Calculated properties

Crystal	Symmetry	Method	Remark	Result
half-Heusler HfCoSb	F-43m	revPBE+D3	-	volume of the conventional unit cell (12 atoms) 214.3 Å³
FeTlO₃	Pnma	r2SCAN+U	-	cell volume 229.0 Å³; number of atoms in the cell 20; volume per atom 11.45 Å³
NpRb₅F₉	Cmc2₁	r2SCAN+U	-	volume of the unit cell (60 atoms) 1172 Å³; volume per atom 19.53 Å³
Ag3HgRu4O12	R3	r2SCAN meta-GGA	-	volume of the unit cell (hexagonal axes) 769.2 Å³; number of formula units Z 3; volume per atom 12.82 Å³
spinel mercury chromium selenide	-	r2SCAN+rVV10	-	conventional cell volume (Z = 8) 1251 Å³
Zr₂HfU₃N₆	C2/m	r2SCAN meta-GGA	-	cell volume (Z = 2) 318.2 Å³
Sr3Cu4Ge4	Immm	r2SCAN meta-GGA	-	unit cell volume (22 atoms) 458.9 Å³; volume per atom 20.86 Å³
HfPbS₃	Pm-3m	r2SCAN50	-	cell volume 117.7 Å³; number of formula units Z 1; volume per atom 23.54 Å³
Ge5MoRh4	P4/mmm	HSE06 hybrid DFT	-	cell volume V (10 atoms) 141.3 Å³; volume per atom 14.13 Å³
4H-AlN	P63mc	r2SCAN+rVV10	-	unit-cell volume 83.12 Å³; number of formula units Z 4; volume per atom 10.39 Å³
AlGaInP₃	Cmc2₁	DFT (PBEsol)	-	cell volume V 524.0 Å³; number of atoms in the cell 24
GaAl₃N₄	I-42m	DFT (PBEsol)	-	unit cell volume 171.1 Å³; number of formula units Z 2
Sc8Se6TeS5	P2/m	HSE06+D3	-	unit cell volume 478.7 Å³; number of formula units Z 1
HfFeSb₂	P-3m1	r2SCAN meta-GGA	-	cell volume 82.36 Å³; number of formula units Z 1; volume per atom 20.59 Å³
Ti₃ZrSi₄	Cm	DFT (PBEsol)	doubtful: it relaxed to a cell whose proportions differ from the given one's by over 8%	volume of the unit cell 244.4 Å³; number of formula units Z 2
lithium titanyl phosphate	P2₁/c	r2SCAN meta-GGA	-	volume of the conventional unit cell 352.3 Å³; number of atoms in the cell 32